Simulation summary

According to r2SCAN, Cr2CN (space group Pmm2) (remark: metallic, and in good metals electrons carry most of the heat) has a K/G of 1.22, a longitudinal wave speed c_L of 10.2 km/s, a transverse sound velocity of 6.39 km/s, an average speed of sound of 7.03 km/s, a Debye temperature of 1044 K and a lower limit of lattice thermal conductivity of 3.2 W m-1 K-1.
At the r2SCAN+rVV10 with HSE06 band edges level, Ti3InN (110) (Pm-3m) deposited on TiO2 (101) (I41/amd) (remark: this method failed a lab check: a barrier's change between two metals on one substrate) shows a φ_Bn of 0.13 eV and a φ_Bp of 3.47 eV.
At the r2SCAN level, Mg2Zn2Sn (space group Cmmm) shows a calculated band-gap energy (incl. SOC) of 0.00 eV.
According to LDA, the (110) facet of MgCo3Al2 (space group P4/mmm) (film thickness 6.1 Å) has a calculated E_gap of 0.0 eV.